Simulation summary

Task: estimate the r²SCAN result for Ti2TaSi6 (Cmcm).
Answer: unit-cell volume (Z = 4) 517.3 Å³

Task: estimate the MACE-MPA-0+D3(BJ) (machine-learned potential) result for monoclinic Li2Ga2SiS6 (Cc, no. 9).
Answer: unit-cell volume (Z = 4) 879.7 Å³ and volume per atom 19.99 Å³

Task: estimate the OFR2 result for half-Heusler HfPtPb.
Answer: unit-cell volume 261.2 Å³, number of atoms in the cell 12 and volume per atom 21.77 Å³

Task: estimate the r²SCAN result for rhombohedral Sm2Cr2Fe15 (R-3m, no. 166).
Answer: unit-cell volume (hexagonal axes) 794.0 Å³ and number of formula units Z 3

Q: What does r²SCAN give for rhombohedral SrZrN2 (R-3m, no. 166)?
A: The unit-cell volume (hexagonal axes) is 175.0 Å³ and the number of atoms in the cell is 12.

Q: What does GGA-PBEsol give for monoclinic Pb2Si3 (C2/m, no. 12)?
A: The unit-cell volume (20 atoms) is 533.4 Å³ and the volume per atom is 26.67 Å³.

Q: What does PET-OMat-S (machine-learned potential) give for orthorhombic BiMoN3 (Cmcm, no. 63)?
A: The unit-cell volume (Z = 4) is 294.2 Å³ and the volume per atom is 14.71 Å³.

Task: estimate the r²SCAN result for LaO(NO3) (P-62c).
Answer: unit-cell volume 465.5 Å³, number of formula units Z 6 and volume per atom 12.93 Å³

Task: estimate the MACE-MPA-0 (machine-learned potential) result for Pd6PbSb (Cm).
Answer: unit-cell volume (Z = 6) 826.8 Å³

Task: estimate the vdW-DF2 result for tetragonal Mg2SSe (P-4m2, no. 115).
Answer: unit-cell volume 104.8 Å³ and number of formula units Z 1

Task: estimate the r²SCAN result for tetragonal CdHg4S2Se3 (I-4m2, no. 119).
Answer: unit-cell volume (20 atoms) 561.6 Å³

Task: estimate the PBEsol+U result for monoclinic CuAlGaS3Br (Cm, no. 8).
Answer: unit-cell volume 294.9 Å³, number of formula units Z 2 and volume per atom 21.07 Å³

Task: estimate the r²SCAN result for monoclinic ordered Mg0.5Hg0.5O (C2/c, no. 15).
Answer: unit-cell volume (16 atoms) 208.4 Å³

Q: What does r²SCAN+rVV10 give for tetragonal Pb2ZrS4 (I4/mmm, no. 139)?
A: The unit-cell volume (14 atoms) is 359.4 Å³.

Task: estimate the r²SCAN result for tetragonal La5AgSe8 (I-4, no. 82).
Answer: unit-cell volume 746.2 Å³ and number of formula units Z 2

Q: What does GGA-PBE give for cubic lanthanum titanium trioxide (Pm-3m, no. 221)?
A: The unit-cell volume is 61.94 Å³ and the number of formula units Z is 1.

Q: What does r²SCAN+D3(BJ) give for monoclinic C8H4P2 (P21/c, no. 14) (remark: doubtful: it relaxed to a cell whose proportions differ from the given one's by over 8%)?
A: The unit-cell volume (28 atoms) is 396.0 Å³.

Q: What does GGA-PBE give for tetragonal Lu12Ni2In3 (I4/mmm, no. 139)?
A: The unit-cell volume (34 atoms) is 870.1 Å³.

Q: What does PET-OMat-S (machine-learned potential) give for antiperovskite Mn3ZnN (Pm-3m)?
A: The unit-cell volume (5 atoms) is 54.81 Å³ and the volume per atom is 10.96 Å³.

Task: estimate the PET-OMat-S (machine-learned potential) result for orthorhombic TaWV2P4 (Fmm2, no. 42).
Answer: unit-cell volume (32 atoms) 457.0 Å³

Q: What does PET-OMat-S (machine-learned potential) give for triclinic Ta2NbMo3Co15Pt3 (P1, no. 1)?
A: The unit-cell volume (24 atoms) is 299.4 Å³.

Q: What does r²SCAN give for hexagonal Li6Pt2Cu (P6/mmm, no. 191)?
A: The unit-cell volume is 120.4 Å³ and the number of formula units Z is 1.

Task: estimate the GGA-PBE result for rhombohedral InOF (indium oxyfluoride) (R-3m, no. 166).
Answer: unit-cell volume (hexagonal axes) 219.9 Å³, number of atoms in the cell 18 and volume per atom 12.21 Å³

Q: What does r²SCAN give for Ca3Ag8 (Im-3m)?
A: The unit-cell volume (Z = 4) is 975.0 Å³ and the volume per atom is 22.16 Å³.

Task: estimate the r²SCAN result for monoclinic Si3O4 (C2, no. 5).
Answer: unit-cell volume (Z = 22) 2147 Å³

Q: What does optB88-vdW give for orthorhombic PdNiSi2 (Pmm2, no. 25)?
A: The unit-cell volume is 53.31 Å³ and the number of formula units Z is 1.

Q: What does EAM (force field) give for tetragonal Fe4Pt4Ni (I4/mmm, no. 139)?
A: The unit-cell volume (Z = 2) is 224.8 Å³.

Q: What does PET-MAD-S 1.6 (machine-learned potential) give for h-tungstic oxide (P6/mmm, no. 191)?
A: The unit-cell volume (12 atoms) is 178.9 Å³.

Q: What does RPBE give for tetragonal YTiSi (P4/nmm, no. 129)?
A: The unit-cell volume is 126.4 Å³ and the number of formula units Z is 2.

Q: What does HSE give for rhombohedral ordered Ga0.5Al0.5N (R3m, no. 160)?
A: The unit-cell volume (hexagonal axes, 12 atoms) is 130.4 Å³ and the volume per atom is 10.87 Å³.

Q: What does GGA-PBE give for monoclinic Ge2Sb2S2Te3 (Cm, no. 8)?
A: The unit-cell volume (18 atoms) is 546.7 Å³.

Q: What does r²SCAN give for monoclinic Na4LiCu5O6F2 (P21/m, no. 11)?
A: The unit-cell volume is 406.1 Å³, the number of formula units Z is 2 and the volume per atom is 11.28 Å³.